Calculated properties

LaCo2As2 in I4/mmm by DFT (PBEsol) → current-weighted MFP at 300 K 5.7 nm, spin polarisation of the current towards the majority spin 41 %
MnRh4 in I4/m by DFT (PBEsol) → current-weighted MFP at 300 K 3.9 nm, absolute spin polarisation of the current 0.0 %
TlCrTe2 in P-3m1 by DFT (PBEsol) → current-weighted MFP at 300 K 4.5 nm, absolute spin polarisation of the current 0.0 %